Computed values

Within r2SCAN+rVV10, intermetallic Sr₃Pt (space group Cmcm) is found to have an energy of exfoliation of 48.9 meV/Å^2, an energy per atom required to isolate a layer from the bulk of 261 meV/atom, a monolayer density of states at the Fermi level of 0.73 per eV per atom, a work function W of the 2D sheet of 2.70 eV and a layer thickness z_max − z_min from atomic coordinates of 4.61 Å. intermetallic Mg₃Ga (space group P6₃/mmc) was studied in r2SCAN meta-GGA, where its distance between nearest magnesium atoms equals 3.00 Å and its NN Mg–Ga separation equals 3.02 Å. Ag₂ZnGeTe₄ (space group I4̄) (wavelength: 1150, thickness: 1500, diameter: 30, bias: 3, gap: HSE06, bands: hse06, hole mobility: 120) was studied in a photodiode's simulation (drift-diffusion from r2SCAN and HSE06, with an input set by hand) (remark: with an input set by hand), where its photodetector bandwidth equals 22.73 GHz, its quantum efficiency η at λ = 1150 nm equals 98 %, its product of 3 dB bandwidth and QE equals 22.28 GHz and its photodiode saturation current density equals 2937.7 A/cm². the BT2(010) surface (space group C2/m) (BaTi₂O₅-terminated, with BaTi₂O₅ beneath) was studied in r2SCAN meta-GGA, where its shift of the outer Ti atoms toward the vacuum, relative to the slab midplane equals -0.13 Å.